Calculated properties

r²SCAN+rVV10 predicts that Se-Ga-As-Ge glass (29 at.% Ga, 21 at.% As and 11 at.% Ge, balance Se) (remark: a learned potential made the glass) has a mean Born effective charge of arsenic of -0.58 e, a mean Born effective charge of gallium of 2.40 e, a mean Born effective charge of germanium of 1.78 e and a mean Born effective charge of selenium of -1.93 e. r²SCAN+rVV10 gives indium gallium tin zinc oxide glass (In$_{0.33}$Ga$_{0.26}$Sn$_{0.22}$Zn$_{0.19}$O$_{1.515}$) (remark: a learned potential made the glass) a mean Born effective charge of gallium of 2.97 e, a mean Born effective charge of indium of 3.27 e, a mean Born effective charge of oxygen of -2.07 e, a mean Born effective charge of tin of 3.98 e and a mean Born effective charge of zinc of 2.19 e. r²SCAN+rVV10 predicts that ITO glass (In:Sn = 64:36) (remark: a learned potential made the glass) has a mean Born effective charge of indium of 3.29 e, a mean Born effective charge of oxygen of -2.12 e and a mean Born effective charge of tin of 4.03 e. r²SCAN+rVV10 gives (Zr$_{0.74}$Hf$_{0.2}$Si$_{0.06}$)O$_2$ glass (remark: a learned potential made the glass) a mean Born effective charge of hafnium of 5.04 e, a mean Born effective charge of oxygen of -2.51 e, a mean Born effective charge of silicon of 3.63 e and a mean Born effective charge of zirconium of 5.12 e. r²SCAN+rVV10 gives Zr$_{13.5}$La$_{12.3}$Mg$_{9.5}$Hf$_{4.4}$O$_{53}$N$_{7.2}$ glass (remark: a learned potential made the glass) a mean Born effective charge of hafnium of 4.61 e, a mean Born effective charge of lanthanum of 4.18 e, a mean Born effective charge of magnesium of 2.08 e, a mean Born effective charge of nitrogen of -3.09 e, a mean Born effective charge of oxygen of -2.53 e and a mean Born effective charge of zirconium of 4.76 e. r²SCAN+rVV10 predicts that Se-As-Ge glass (32 at.% As and 32 at.% Ge, balance Se) (remark: a learned potential made the glass) has a mean Born effective charge of arsenic of 0.00 e, a mean Born effective charge of germanium of 1.92 e and a mean Born effective charge of selenium of -1.70 e. r²SCAN+rVV10 gives amorphous Hf57Al43 oxynitride with 21% N (remark: a learned potential made the glass) a mean Born effective charge of aluminum of 2.92 e, a mean Born effective charge of hafnium of 4.73 e, a mean Born effective charge of nitrogen of -2.85 e and a mean Born effective charge of oxygen of -2.35 e. r²SCAN+rVV10 predicts that hafnium lanthanum aluminum silicon oxide glass (Hf$_{0.33}$La$_{0.3}$Al$_{0.29}$Si$_{0.08}$O$_{1.705}$) (remark: a learned potential made the glass) has a mean Born effective charge of aluminum of 2.81 e, a mean Born effective charge of hafnium of 4.70 e, a mean Born effective charge of lanthanum of 4.10 e, a mean Born effective charge of oxygen of -2.27 e and a mean Born effective charge of silicon of 3.28 e. r²SCAN+rVV10 predicts that magnesium aluminum silicon oxide glass (Mg$_{0.5}$Al$_{0.4}$Si$_{0.1}$O$_{1.3}$) (remark: a learned potential made the glass) has a mean Born effective charge of aluminum of 2.60 e, a mean Born effective charge of magnesium of 2.00 e, a mean Born effective charge of oxygen of -1.80 e and a mean Born effective charge of silicon of 3.02 e. r²SCAN+rVV10 predicts that zinc gallium indium tin oxide glass (Zn$_{0.28}$Ga$_{0.27}$In$_{0.23}$Sn$_{0.22}$O$_{1.47}$) (remark: a learned potential made the glass) has a mean Born effective charge of gallium of 2.96 e, a mean Born effective charge of indium of 3.25 e, a mean Born effective charge of oxygen of -2.06 e, a mean Born effective charge of tin of 3.98 e and a mean Born effective charge of zinc of 2.16 e. r²SCAN+rVV10 gives tantalum titanium lanthanum oxide glass (Ta$_{0.61}$Ti$_{0.26}$La$_{0.13}$O$_{2.24}$) (remark: a learned potential made the glass) a mean Born effective charge of lanthanum of 4.53 e, a mean Born effective charge of oxygen of -2.49 e, a mean Born effective charge of tantalum of 6.06 e and a mean Born effective charge of titanium of 4.93 e. r²SCAN+rVV10 gives amorphous Si73Y11Al10Mg6 oxynitride with 20% N (remark: a learned potential made the glass) a mean Born effective charge of aluminum of 2.77 e, a mean Born effective charge of magnesium of 2.08 e, a mean Born effective charge of nitrogen of -2.15 e, a mean Born effective charge of oxygen of -1.83 e, a mean Born effective charge of silicon of 3.24 e and a mean Born effective charge of yttrium of 3.61 e.